Simulation summary

Formula  Space group  Method  Result
Ta6W  C2/m  r²SCAN  Bader volume averaged over Ta sites 17.4 Å^3; Bader volume averaged over W sites 19.8 Å^3
VMn2Pd5  Pbam, no. 55  r²SCAN  Bader volume averaged over V sites 10.8 Å^3; Bader volume averaged over Mn sites 11.2 Å^3; Bader volume averaged over Pd sites 17.0 Å^3
CdO  P63/mmc  r²SCAN  Bader volume averaged over Cd sites 16.5 Å^3; Bader volume averaged over O sites 14.1 Å^3
Cs2KAuO2  P4_2/mnm, no. 136  r2SCAN+rVV10  Bader volume averaged over Cs sites 34.9 Å^3; Bader volume averaged over K sites 21.8 Å^3; Bader volume averaged over Au sites 33.6 Å^3; Bader volume averaged over O sites 16.1 Å^3
SrAg2Si2  P4/nmm, no. 129  r²SCAN  Bader volume averaged over Sr sites 18.5 Å^3; Bader volume averaged over Ag sites 21.5 Å^3; Bader volume averaged over Si sites 20.4 Å^3
C18H16BrFO2  P1, no. 1  r2SCAN+rVV10  Bader volume averaged over C sites 10.0 Å^3; Bader volume averaged over H sites 6.4 Å^3; Bader volume averaged over O sites 15.8 Å^3; Bader volume averaged over Br sites 37.3 Å^3; Bader volume averaged over F sites 15.8 Å^3
Sc5Si3  I4/mcm, no. 140  r²SCAN  Bader volume averaged over Sc sites 12.7 Å^3; Bader volume averaged over Si sites 30.0 Å^3
TlInNpBr6  P4_2nm, no. 102  r2SCAN+U  Bader volume averaged over Tl sites 34.1 Å^3; Bader volume averaged over In sites 32.1 Å^3; Bader volume averaged over Np sites 19.8 Å^3; Bader volume averaged over Br sites 42.3 Å^3
Ca3AgZn3  C2/m, no. 12  r²SCAN  Bader volume averaged over Ca sites 16.3 Å^3; Bader volume averaged over Ag sites 28.7 Å^3; Bader volume averaged over Zn sites 31.0 Å^3
SrCaAgSi3  Fmmm, no. 69  r²SCAN  Bader volume averaged over Sr sites 19.1 Å^3; Bader volume averaged over Ca sites 14.8 Å^3; Bader volume averaged over Ag sites 26.1 Å^3; Bader volume averaged over Si sites 25.5 Å^3
Ti6VO12  P-1, no. 2  r2SCAN+U  Bader volume averaged over Ti sites 7.6 Å^3; Bader volume averaged over V sites 8.0 Å^3; Bader volume averaged over O sites 11.7 Å^3
Zr2VFe5B2  P4/mbm  r²SCAN  Bader volume averaged over Zr sites 12.4 Å^3; Bader volume averaged over V sites 11.0 Å^3; Bader volume averaged over Fe sites 12.8 Å^3; Bader volume averaged over B sites 9.3 Å^3
vanadium triiodide (VI3)  C2/c, no. 15  r2SCAN+U+rVV10  Bader volume averaged over V sites 11.4 Å^3; Bader volume averaged over I sites 44.1 Å^3
praseodymium scandate (PrScO3)  Pnma, no. 62  r²SCAN  Bader volume averaged over Pr sites 17.0 Å^3; Bader volume averaged over Sc sites 8.1 Å^3; Bader volume averaged over O sites 13.6 Å^3
Ho(SeO3)F  P2_1/c, no. 14  r²SCAN  Bader volume averaged over Ho sites 12.6 Å^3; Bader volume averaged over Se sites 13.4 Å^3; Bader volume averaged over O sites 13.6 Å^3; Bader volume averaged over F sites 12.5 Å^3
SrMg2Zn2Sn2  R-3m, no. 166  r²SCAN  Bader volume averaged over Sr sites 22.0 Å^3; Bader volume averaged over Mg sites 6.8 Å^3; Bader volume averaged over Zn sites 22.7 Å^3; Bader volume averaged over Sn sites 42.5 Å^3